Compound & Space group & Functional & Result \\
\hline
La2AgZn4In3 & P-4m2, tetragonal & DFT-r2SCAN & electrons per atom (filled shells, Zn 3d) 10; band centre from the Fermi level (filled shells, Zn 3d) -7.43 eV; electrons per atom (filled shells, In 5s) 1.4; band centre from the Fermi level (filled shells, In 5s) -5.85 eV; electrons per atom (filled shells, In 5p) 2.9; band centre from the Fermi level (filled shells, In 5p) -2.30 eV \\
La2OSe2 & Pnma, orthorhombic & r2SCAN+rVV10 & electrons per atom (filled shells, Se 4p) 4.6; band centre from the valence band top (filled shells, Se 4p) -1.51 eV \\
HfPd5In2 & I4/mmm, tetragonal & DFT-r2SCAN & electrons per atom (filled shells, Hf 5d) 2.7; band centre from the Fermi level (filled shells, Hf 5d) -3.31 eV; electrons per atom (filled shells, Pd 4d) 9.3; band centre from the Fermi level (filled shells, Pd 4d) -3.42 eV; electrons per atom (filled shells, In 5s) 1.0; band centre from the Fermi level (filled shells, In 5s) -6.74 eV \\
TlIn2CrCl6 & P2_1/c, monoclinic & r2SCAN+U+rVV10 & electrons per atom (filled shells, Cr 3d) 4.5; band centre from the valence band top (filled shells, Cr 3d) -3.23 eV; electrons per atom (filled shells, Cl 3p) 5.4; band centre from the valence band top (filled shells, Cl 3p) -3.16 eV \\
Zr2TiIr2In3 & Amm2, orthorhombic & DFT-r2SCAN & electrons per atom (filled shells, Zr 4d) 3.0; band centre from the Fermi level (filled shells, Zr 4d) -2.81 eV; electrons per atom (filled shells, Ti 3d) 2.8; band centre from the Fermi level (filled shells, Ti 3d) -2.28 eV; electrons per atom (filled shells, Ir 5d) 8.0; band centre from the Fermi level (filled shells, Ir 5d) -3.36 eV \\
Sr3Pb3Cu3O8Cl & Pm & r2SCAN+U+rVV10 & electrons per atom (filled shells, O 2p) 5.1; band centre from the Fermi level (filled shells, O 2p) -3.24 eV; electrons per atom (filled shells, Cl 3p) 5.7; band centre from the Fermi level (filled shells, Cl 3p) -4.18 eV \\
Tl2AgBiCl6 & P2_1/c, monoclinic & r2SCAN+rVV10 & electrons per atom (filled shells, Tl 6s) 2.0; band centre from the valence band top (filled shells, Tl 6s) -3.69 eV; electrons per atom (filled shells, Tl 6p) 0.7; electrons per atom (filled shells, Ag 4d) 9.9; band centre from the valence band top (filled shells, Ag 4d) -2.09 eV; electrons per atom (filled shells, Bi 6s) 2.0 \\
ThPd5Cu2 & I4/mmm, tetragonal & DFT-r2SCAN & electrons per atom (filled shells, Th 6d) 2.7; band centre from the Fermi level (filled shells, Th 6d) -3.77 eV; electrons per atom (filled shells, Th 5f) 0.7; band centre from the Fermi level (filled shells, Th 5f) -3.08 eV; electrons per atom (filled shells, Pd 4d) 9.3; band centre from the Fermi level (filled shells, Pd 4d) -3.45 eV \\
rubidium hydrogen sulfate & Pc, monoclinic & DFT-r2SCAN & electrons per atom (filled shells, Rb 4p) 6.0; band centre from the valence band top (filled shells, Rb 4p) -7.99 eV; electrons per atom (filled shells, H 1s) 0.4; band centre from the valence band top (filled shells, H 1s) -8.41 eV; electrons per atom (filled shells, S 3p) 1.3; band centre from the valence band top (filled shells, S 3p) -5.97 eV \\
RbC10 & Im-3, cubic & DFT-r2SCAN & electrons per atom (filled shells, Rb 4p) 6.0; band centre from the valence band top (filled shells, Rb 4p) -12.58 eV; electrons per atom (filled shells, C 2p) 3.0; band centre from the valence band top (filled shells, C 2p) -6.88 eV \\
Na2U(PO4)2 & P-3, trigonal & r2SCAN+U & electrons per atom (filled shells, U 6d) 1.3; band centre from the valence band top (filled shells, U 6d) -5.46 eV; electrons per atom (filled shells, U 5f) 2.7; band centre from the valence band top (filled shells, U 5f) -0.82 eV; electrons per atom (filled shells, P 3p) 1.1; band centre from the valence band top (filled shells, P 3p) -6.31 eV \\
MgMnInO4 & P4_122, tetragonal & r2SCAN+U & electrons per atom (filled shells, O 2p) 5.1; band centre from the valence band top (filled shells, O 2p) -3.51 eV \\
ordered SrTe0.5S0.5 & R-3m, rhombohedral & r2SCAN+rVV10 & electrons per atom (filled shells, Te 5s) 1.8; band centre from the valence band top (filled shells, Te 5s) -9.71 eV; electrons per atom (filled shells, Te 5p) 5.4; band centre from the valence band top (filled shells, Te 5p) -1.26 eV; electrons per atom (filled shells, S 3p) 5.4; band centre from the valence band top (filled shells, S 3p) -2.06 eV \\
MgPd2Al5 & Immm, orthorhombic & DFT-r2SCAN & electrons per atom (filled shells, Pd 4d) 9.4; band centre from the Fermi level (filled shells, Pd 4d) -4.38 eV; electrons per atom (filled shells, Al 3p) 2.3; band centre from the Fermi level (filled shells, Al 3p) -3.82 eV \\
LiCeBiS4 & Imma, orthorhombic & r2SCAN+rVV10 & electrons per atom (filled shells, Ce 5d) 2.1; electrons per atom (filled shells, Ce 4f) 1.0; band centre from the valence band top (filled shells, Ce 4f) -1.06 eV; electrons per atom (filled shells, Bi 6s) 2.0; band centre from the valence band top (filled shells, Bi 6s) -9.48 eV; electrons per atom (filled shells, Bi 6p) 2.1 \\
CaCuZn4 & Pmma & DFT-r2SCAN & electrons per atom (filled shells, Cu 3d) 9.8; band centre from the Fermi level (filled shells, Cu 3d) -3.54 eV; electrons per atom (filled shells, Zn 3d) 10; band centre from the Fermi level (filled shells, Zn 3d) -7.43 eV \\
SrRuSbO6 & P312 & DFT-r2SCAN & electrons per atom (filled shells, Ru 4d) 5.5; band centre from the valence band top (filled shells, Ru 4d) -3.92 eV; electrons per atom (filled shells, Sb 5s) 0.7; band centre from the valence band top (filled shells, Sb 5s) -7.88 eV; electrons per atom (filled shells, Sb 5p) 1.0; band centre from the valence band top (filled shells, Sb 5p) -4.84 eV \\
Y5PtIn4 & P4/mmm, tetragonal & DFT-r2SCAN & electrons per atom (filled shells, In 5p) 2.3; band centre from the Fermi level (filled shells, In 5p) -2.21 eV \\
K3ZrS3 & C2/m & r2SCAN+rVV10 & electrons per atom (filled shells, K 3p) 6.0; band centre from the valence band top (filled shells, K 3p) -15.63 eV; electrons per atom (filled shells, Zr 4d) 3.0; electrons per atom (filled shells, S 3p) 5.0; band centre from the valence band top (filled shells, S 3p) -3.89 eV \\
Ba2PtAu3Ga4 & P-4m2, tetragonal & DFT-r2SCAN & electrons per atom (filled shells, Ga 4s) 1.5; band centre from the Fermi level (filled shells, Ga 4s) -6.17 eV; electrons per atom (filled shells, Ga 4p) 2.4; band centre from the Fermi level (filled shells, Ga 4p) -3.00 eV \\
Hf4CNS2 & P-3m1 & DFT-r2SCAN & electrons per atom (filled shells, S 3p) 4.5; band centre from the Fermi level (filled shells, S 3p) -5.97 eV \\
Sr2Rh3PdSn4 & P-4m2, tetragonal & DFT-r2SCAN & electrons per atom (filled shells, Rh 4d) 8.6; band centre from the Fermi level (filled shells, Rh 4d) -2.28 eV; electrons per atom (filled shells, Pd 4d) 9.4; band centre from the Fermi level (filled shells, Pd 4d) -3.37 eV; electrons per atom (filled shells, Sn 5s) 1.5; band centre from the Fermi level (filled shells, Sn 5s) -7.76 eV \\
Na3Li2AgCl6 & C2/m, monoclinic & DFT-r2SCAN & electrons per atom (filled shells, Ag 4d) 9.9; band centre from the valence band top (filled shells, Ag 4d) -1.47 eV; electrons per atom (filled shells, Cl 3p) 5.7; band centre from the valence band top (filled shells, Cl 3p) -2.41 eV \\
InSb3S6 & P2_1/m, monoclinic & r2SCAN+rVV10 & electrons per atom (filled shells, In 5s) 1.0; band centre from the valence band top (filled shells, In 5s) -6.24 eV; electrons per atom (filled shells, In 5p) 1.5; electrons per atom (filled shells, Sb 5s) 1.9; band centre from the valence band top (filled shells, Sb 5s) -8.21 eV; electrons per atom (filled shells, Sb 5p) 2.4 \\